Simulation summary

formula, space group, system, method, remark, result
Dy3AgGeS7, P63, Ag on Dy's site, r²SCAN with HSE06 band edges, further charges may be stable, "ZPL energy for electron capture by the -1 charge state 1.95 eV; relaxation energy E_rel (electron capture, initial charge -1) 0.32 eV; mean energy of the phonons coupled to electron capture by a center of charge -1 23 meV; classical electron capture barrier ΔEb (initial charge -1) 2.03 eV; peak photon energy emitted if electron capture by the -1 charge state is radiative 1.62 eV; emission FWHM at 300 K for electron capture in charge state -1 0.31 eV"
Mg2HgCdS4, I-42m, Hg vacancy, r²SCAN with HSE06 band edges, further charges may be stable, "ZPL energy for electron capture by the -1 charge state 1.05 eV; relaxation energy E_rel (electron capture, initial charge -1) 0.60 eV; mean energy of the phonons coupled to electron capture by a center of charge -1 29 meV; lower bound on the Huang–Rhys factor S for electron capture in charge state -1 20.6; classical electron capture barrier ΔEb (initial charge -1) 0.09 eV; peak photon energy emitted if electron capture by the -1 charge state is radiative 0.45 eV"
MgSnAsP, "I212121, No. 24", V_{As} defect, r²SCAN+rVV10 with HSE06 band edges, -, "E_ZPL (hole capture, initial charge -1) 0.86 eV; relaxation energy for hole capture in charge state -1 0.26 eV; mean energy of the phonons coupled to hole capture by a centre of charge -1 17 meV; lower limit of the Huang-Rhys parameter for hole capture at q = -1 15.9; classical barrier for nonradiative hole capture in charge state -1 0.34 eV; photoluminescence peak energy for radiative recombination of a valence-band hole with the defect in charge state -1 0.60 eV"
Cu2MoSe4 (copper molybdenum selenide), "P-42m, No. 111", Mn_{Cu} defect, r²SCAN+rVV10 with HSE06 band edges, -, "E_ZPL (hole capture, initial charge -1) 1.14 eV; relaxation energy for hole capture in charge state -1 0.06 eV; photoluminescence peak energy for radiative recombination of a valence-band hole with the defect in charge state -1 1.08 eV; PL band width W(300 K) for hole capture by the -1 state 0.13 eV"
4H-ZnS, "P63mc, No. 186", S_{i} defect, hybrid DFT (HSE06), -, "ZPL energy for electron capture by the +1 charge state 2.79 eV; relaxation energy E_rel (electron capture, initial charge +1) 0.52 eV; mean energy of the phonons coupled to electron capture by a center of charge +1 38 meV; classical electron capture barrier ΔEb (initial charge +1) 2.49 eV; peak photon energy emitted if electron capture by the +1 charge state is radiative 2.28 eV; emission FWHM at 300 K for electron capture in charge state +1 0.42 eV"
tetragonal BaO2, I4/mmm, N on O's site, r²SCAN with HSE06 band edges, -, "E_ZPL (hole capture, initial charge -1) 2.68 eV; relaxation energy for hole capture in charge state -1 1.11 eV; mean energy of the phonons coupled to hole capture by a centre of charge -1 87 meV; lower limit of the Huang-Rhys parameter for hole capture at q = -1 12.8; classical barrier for nonradiative hole capture in charge state -1 0.55 eV; photoluminescence peak energy for radiative recombination of a valence-band hole with the defect in charge state -1 1.56 eV"
RhAs2, P21/c, "O on As's site, site 4e at 0.16 0.13 0.82", r²SCAN with HSE06 band edges, further charges may be stable, "ZPL energy for electron capture by the +1 charge state 0.44 eV; relaxation energy E_rel (electron capture, initial charge +1) 0.22 eV; mean energy of the phonons coupled to electron capture by a center of charge +1 26 meV; lower bound on the Huang–Rhys factor S for electron capture in charge state +1 8.4; classical electron capture barrier ΔEb (initial charge +1) 0.06 eV"